Computed values

orthorhombic Co-Ni-Be compound Co2NiBe3 in Cmcm, element: Ni | a learned potential, harmonic, at constant volume, on a structure that the potential relaxed and DFT didn't | MLIP harmonic CV(298 K) 115.2 J/(mol K)
rhombohedral Lu3GaO6 (lutetium gallium oxide) in R-3 | a learned potential, harmonic, at constant volume, on a structure that the potential relaxed and DFT didn't | MLIP harmonic CV(298 K) 196 J/(mol K)
orthorhombic Ag2HgF4 (silver mercury fluoride) in Pbam | a learned potential, harmonic, at constant volume, on a structure that the potential relaxed and DFT didn't | MLIP harmonic CV(298 K) 163.1 J/(mol K)
trigonal Fe2Ba3TeO9 in P-3m1, element: Fe | PET-OMat, harmonic, at constant volume, on a structure that the potential relaxed and DFT didn't | MLIP harmonic CV(298 K) 314 J/(mol K)
tetragonal SrPt3As (strontium platinum arsenide) in P4mm | PET-OMAD, harmonic, at constant volume, on a structure that the potential relaxed and DFT didn't | MLIP harmonic CV(298 K) 120.0 J/(mol K)
rhombohedral Al7Se10 (aluminum selenide) in R32 | a learned potential, harmonic, at constant volume, on a structure that the potential relaxed and DFT didn't | MLIP harmonic CV(298 K) 379 J/(mol K)
orthorhombic lithium rhenate(VII) (LiReO4) in Cmcm, element: Li | a learned potential, harmonic, at constant volume, on a structure that the potential relaxed and DFT didn't | MLIP harmonic CV(298 K) 110.4 J/(mol K)
orthorhombic Sr-Pt-Al compound Sr2Pt2Al in Immm | a learned potential, harmonic, at constant volume, on a structure that the potential relaxed and DFT didn't | MLIP harmonic CV(298 K) 119.5 J/(mol K)
BiB3S6 in Cc | a learned potential, harmonic, at constant volume, on a structure that the potential relaxed and DFT didn't | MLIP harmonic CV(298 K) 187 J/(mol K)
orthorhombic Pb2GaCl7 (lead gallium chloride) in Pmn21 | a learned potential, harmonic, at constant volume, on a structure that the potential relaxed and DFT didn't | MLIP harmonic CV(298 K) 236 J/(mol K)
Ba2AgAuPb6 in Amm2, element: Ba | a learned potential, harmonic, at constant volume, on a structure that the potential relaxed and DFT didn't | MLIP harmonic CV(298 K) 246 J/(mol K)
rhombohedral Sr3LiSbO6 in R-3c, element: Sb | a learned potential, harmonic, at constant volume, on a structure that the potential relaxed and DFT didn't | MLIP harmonic CV(298 K) 223 J/(mol K)
Os2Au3Al3 in P4/mmm | a learned potential, harmonic, at constant volume, on a structure that the potential relaxed and DFT didn't | MLIP harmonic CV(298 K) 184.0 J/(mol K)
PbBi3F2 in P-3m1 | a learned potential, harmonic, at constant volume, on a structure that the potential relaxed and DFT didn't | MLIP harmonic CV(298 K) 144.6 J/(mol K)
rhombohedral thallium arsenic selenide (Tl3AsSe3) in R3m | a learned potential, harmonic, at constant volume, on a structure that the potential relaxed and DFT didn't | MLIP harmonic CV(298 K) 170.1 J/(mol K); vs lab value: heat capacity 176 J/(mol K) (hexagonal, single crystal)
orthorhombic LaSnH (lanthanum tin hydride) in Cmcm, element: Sn | a learned potential, harmonic, at constant volume, on a structure that the potential relaxed and DFT didn't | MLIP harmonic CV(298 K) 57.3 J/(mol K)
Sr2AuAs in Fm-3m, element: Sr | a learned potential, harmonic, at constant volume, on a structure that the potential relaxed and DFT didn't | MLIP harmonic CV(298 K) 97.6 J/(mol K)
KLi4Br5 in P21 | a learned potential, harmonic, at constant volume, on a structure that the potential relaxed and DFT didn't | MLIP harmonic CV(298 K) 230 J/(mol K)
TlCuBe2Te4 in I-4 | a learned potential, harmonic, at constant volume, on a structure that the potential relaxed and DFT didn't | MLIP harmonic CV(298 K) 180.0 J/(mol K)
orthorhombic SrCaSi (strontium calcium silicide) in Pnma, element: Sr | a learned potential, harmonic, at constant volume, on a structure that the potential relaxed and DFT didn't | MLIP harmonic CV(298 K) 71.1 J/(mol K)
Cs2AgAlC6 in Imm2 | a learned potential, harmonic, at constant volume, on a structure that the potential relaxed and DFT didn't | MLIP harmonic CV(298 K) 192 J/(mol K)
tetragonal Ti2MoSnH2 (titanium molybdenum tin hydride) in P42/mmc, element: H | a learned potential, harmonic, at constant volume, on a structure that the potential relaxed and DFT didn't | MLIP harmonic CV(298 K) 97.8 J/(mol K)
tetragonal CaAg2Ge2 (calcium silver germanide) in I4/mmm, element: Ca | a learned potential, harmonic, at constant volume, on a structure that the potential relaxed and DFT didn't | MLIP harmonic CV(298 K) 120.0 J/(mol K)
ZrV2H3 in R-3m, element: H | a learned potential, harmonic, at constant volume, on a structure that the potential relaxed and DFT didn't | MLIP harmonic CV(298 K) 73.8 J/(mol K)